Calculated properties

Formula	Space group	Theory	Result
GaPt₂Co₂Ge	P6̄m2, no. 187	DFT (PBEsol)	volume of the conventional unit cell 80.57 Å³; number of atoms in the cell 6
CrIn₂FeO₆	R3, no. 146	hybrid DFT (HSE06)	volume of the conventional unit cell (hexagonal axes, Z = 3) 332.7 Å³
TlPd	Pm3̄m, no. 221	r2SCAN+rVV10	volume of the conventional unit cell 37.34 Å³; number of atoms in the cell 2
NbGd₃O₇	Pc, no. 7	DFT (r2SCAN)	volume of the conventional unit cell 309.8 Å³; number of atoms in the cell 22
AlTa₃C₂	P6₃/mmc, no. 194	r2SCAN+SOC	volume of the conventional unit cell 158.3 Å³; number of formula units Z 2
PtPd₃Sr₂Si₄	P4̄m2, no. 115	DFT (r2SCAN)	volume of the conventional unit cell (10 atoms) 184.9 Å³
KMn₄Fe₂O₁₂H	C2/m, no. 12	r2SCAN+U	volume of the conventional unit cell (80 atoms) 848.0 Å³
CrMnAl	I4mm	TM	volume of the conventional unit cell (Z = 2) 70.13 Å³
AlGaAsSb	P3m1, no. 156	PET-OMat-S (machine-learned potential)	volume of the conventional unit cell 106.8 Å³; number of formula units Z 1; volume per atom 26.70 Å³
MnVTa₂	P2/m, no. 10	MACE-MPA-0 (machine-learned potential)	volume of the conventional unit cell 61.37 Å³; number of formula units Z 1; volume per atom 15.34 Å³
SnNiCuAg	Pmm2, no. 25	DFT (PBE)	volume of the conventional unit cell 127.0 Å³; number of formula units Z 2
MoV₂O₈	Cmm2, no. 35	MACE-MPA-0 (machine-learned potential)	volume of the conventional unit cell (22 atoms) 311.0 Å³